DFT results

Q: What does r2SCAN+rVV10 give for Bi2Pd3S6 [C2/m]?
A: The net magnetic moment per formula unit is 0.00 μB.

Task: estimate the r2SCAN+U result for MnAsO4 [P21/c].
Answer: net magnetic moment per formula unit 0.00 μB

Task: estimate the DFT-r2SCAN result for TbTiTaN4 [P4/nmm] (remark: 4f moments left out).
Answer: net magnetic moment per formula unit 0.00 μB

Q: What does DFT-r2SCAN give for AgPdF3 [Pm-3m]?
A: The net magnetic moment per formula unit is 0.00 μB.

Q: What does r2SCAN+rVV10 give for CuPdP2O7 [Cc]?
A: The net magnetic moment per formula unit is 0.00 μB.

Task: estimate the r2SCAN+rVV10 result for cubic K2SnCl6.
Answer: net magnetic moment per formula unit 0.00 μB

Q: What does DFT-r2SCAN give for ZrNi3Ge2 [Pnma]?
A: The net magnetic moment per formula unit is 0.00 μB.

Task: estimate the DFT-r2SCAN result for Ti3Pd2 [P4/mmm].
Answer: net magnetic moment per formula unit 1.25 μB